{"compound": "monoclinic CaZn2Sn2", "space_group": "C2/m, No. 12", "method": "DFT (r2SCAN)", "states at Fermi level with spin-orbit coupling [per eV per atom]": 0.09}
{"compound": "U2N2S", "space_group": "P-3m1", "method": "DFT (r2SCAN)", "states at Fermi level with spin-orbit coupling [per eV per atom]": 0.93}
{"compound": "tetragonal ordered Hf0.5Ti0.5C", "space_group": "P4/mmm, No. 123", "method": "DFT (r2SCAN)", "states at Fermi level with spin-orbit coupling [per eV per atom]": 0.13, "cohesive energy with spin-orbit coupling [eV/atom]": 7.44}
{"compound": "Cu2HgGeTe2S2", "space_group": "Fmm2", "method": "DFT (r2SCAN)", "states at Fermi level with spin-orbit coupling [per eV per atom]": 0.008}
{"compound": "hexagonal Ta2Co3P", "space_group": "P6_3/mmc, No. 194", "method": "DFT (r2SCAN)", "states at Fermi level with spin-orbit coupling [per eV per atom]": 0.70, "cohesive energy with spin-orbit coupling [eV/atom]": 5.80}
{"compound": "monoclinic La2YHfN4", "space_group": "P2/m, No. 10", "method": "DFT (r2SCAN)", "states at Fermi level with spin-orbit coupling [per eV per atom]": 0.17, "cohesive energy with spin-orbit coupling [eV/atom]": 6.34}
{"compound": "hexagonal Zr6RhBi2", "space_group": "P-62m, No. 189", "method": "DFT (r2SCAN)", "states at Fermi level with spin-orbit coupling [per eV per atom]": 0.61}
{"compound": "tetragonal Sc4Ag3Au", "space_group": "P4/mmm, No. 123", "method": "DFT (r2SCAN)", "states at Fermi level with spin-orbit coupling [per eV per atom]": 0.68}